{"compound": "CaSe2Sn", "space_group": "P4/mmm", "method": "HSE", "heat of formation [eV/atom]": -1.30}
{"compound": "K2PbNpS4", "space_group": "P2/m", "method": "r²SCAN+rVV10", "formation energy relative to the convex hull [meV per atom]": 0.0, "atomisation energy per atom [eV/atom]": 4.27, "density [g/cc]": 4.97, "E_form (SOC) [eV/atom]": -1.464}
{"compound": "HfPd4Au3", "space_group": "P4/mmm", "method": "r²SCAN", "Hf-site Vzz [×10²¹ V/m²]": -2.29, "Hf quadrupolar asymmetry parameter ηQ": 0.00, "magnitude of the Hf quadrupole coupling constant [MHz]": 187, "Hf NQR frequency ν_NQR (highest line) [MHz]": 40.1, "Pd-site Vzz [×10²¹ V/m²]": -5.21, "Pd quadrupolar asymmetry parameter ηQ": 0.13}
{"compound": "Ag2Sr3", "space_group": "R-3", "method": "r²SCAN", "unscreened Drude ħω_p [eV]": 2.52, "minimum unscreened ħω_p over polarizations [eV]": 2.32, "first (lowest) plasmon energy [eV]": 4.39, "width of the transparent window on the high-energy side of the plasmon [eV]": 0.00, "LSPR quality factor −ε′/ε″ (λ = 633 nm)": 1.2, "percentage of solar radiation absorbed by an opaque slab [%]": 32}
{"compound": "Ba2LaO6Ru", "space_group": "P-1", "method": "r²SCAN", "remark": "not the ground state; without LO-TO splitting", "highest optical phonon frequency at Γ [cm⁻¹]": 739}
{"compound": "SrYCu2O5", "space_group": "P4/mmm", "method": "r²SCAN shifted to the HSE06 gap", "long-wavelength refractive index": 2.95, "ε∞": 8.71, "589 nm refractive index": 5.03, "birefringence in the long-wavelength limit": 0.052, "birefringence Δn at 589 nm": 1.832, "direct-transition absorption onset at α = 1 × 10⁴ cm⁻¹ [eV]": 1.73}
{"compound": "Al3PtSr2", "space_group": "P6_3/mmc", "method": "r²SCAN", "heat of formation [eV/atom]": -0.61}
{"compound": "melt-quenched amorphous In0.48Sn0.2W0.2Zn0.12O1.84", "method": "r²SCAN with HSE06's shift", "remark": "a learned potential made the glass", "calculated E_Tauc [eV]": 3.280, "n (λ = 633 nm)": 2.058}
{"compound": "HfLiMgNbO6", "space_group": "R3", "method": "r²SCAN", "heat of formation [eV/atom]": -3.10}
{"compound": "C5H4N4O", "space_group": "C2/c", "method": "HSE", "calculated minimum direct band gap [eV]": 4.27, "bandgap calculated with spin–orbit coupling (SOC) [eV]": 3.91}
{"compound": "Co3FeZr4", "space_group": "I4/mmm", "method": "r²SCAN", "bulk modulus [GPa]": 131}
{"compound": "calcium iridate (CaIrO3)", "space_group": "Cmcm", "method": "MS2", "spin magnetic moment μS on the iridium atom [μ_B]": 0.41}
{"compound": "In7PAs6", "space_group": "R3m", "system": "-1% uniaxial strain along [11-20]", "method": "r²SCAN", "remark": "without LO-TO splitting", "highest optical phonon frequency at Γ [cm⁻¹]": 317}
{"compound": "D019 Co3Mo", "space_group": "P6_3/mmc", "method": "r²SCAN with spin–orbit coupling", "orbital moment μL of Mo for spins parallel to the c axis [μ_B]": -0.004, "orbital moment μL of Co for spins parallel to the c axis [μ_B]": 0.052, "orbital contribution to the Mo magnetic moment with spins oriented along the a axis [μ_B]": 0.002, "orbital contribution to the Co magnetic moment with spins oriented along the a axis [μ_B]": 0.048}
{"compound": "As2InN2Sb3", "space_group": "P3m1", "method": "optB86b-vdW", "remark": "doubtful: it relaxed to a cell whose proportions differ from the given one's by over 8%", "volume [Å³/atom]": 24.9}
{"compound": "CMg2Y6", "space_group": "C2/m", "method": "r²SCAN", "ε2^inter(0.5 eV)": 54, "ε2^inter(0.75 eV)": 40, "ε2^inter(1 eV)": 27, "ε2^inter(1.25 eV)": 28, "ε2^inter(1.5 eV)": 21, "ε2^inter(2 eV)": 13}